AsGeSc2 (R-3m, #166) by r2SCAN → CIELAB lightness 68, a* coordinate in CIELAB color space 5, CIELAB b* -3, C*ab 6
Mg2Cu (I4/mcm) by r2SCAN → CIELAB lightness 94, a* coordinate in CIELAB color space -1, CIELAB b* 4, C*ab 4
Mg2Pt3Al9 (Cmcm) by r2SCAN → CIELAB lightness 81, a* coordinate in CIELAB color space 0.00, CIELAB b* 0.00, C*ab 1
Co7Pd (P-6m2, #187) by r2SCAN → CIELAB lightness 87, a* coordinate in CIELAB color space -1, CIELAB b* 1, C*ab 1
Ga2PtTi3 (P4/mmm, #123) by r2SCAN → CIELAB lightness 77, a* coordinate in CIELAB color space 1, CIELAB b* 4, C*ab 4
BMgRh (P6_222, #180) by r2SCAN → CIELAB lightness 76, a* coordinate in CIELAB color space -2, CIELAB b* 4, C*ab 4
AgAl4Ga5 (C2/m, #12) by r2SCAN → CIELAB lightness 91, a* coordinate in CIELAB color space 0.00, CIELAB b* -1, C*ab 1
RhScZn2 (I4/mmm, #139) by r2SCAN → CIELAB lightness 77, a* coordinate in CIELAB color space -3, CIELAB b* -5, C*ab 6
Ta2Te3 (C2/m, #12) by r2SCAN+rVV10 → CIELAB lightness 69, a* coordinate in CIELAB color space -1, CIELAB b* 6, C*ab 6
SrCu2 (I41/amd) by r2SCAN → CIELAB lightness 81, a* coordinate in CIELAB color space -2, CIELAB b* 5, C*ab 5
Hf2SnZn2 (Cmmm, #65) by r2SCAN → CIELAB lightness 78, a* coordinate in CIELAB color space 2, CIELAB b* 2, C*ab 3
Au3BaSn (P4/nmm, #129) by r2SCAN → CIELAB lightness 76, a* coordinate in CIELAB color space 3, CIELAB b* 3, C*ab 4